Sn2In3 (P-3m1)
functional: SOGGA11
unit cell volume (5 atoms): 147.8 Å³
volume per atom: 29.56 Å³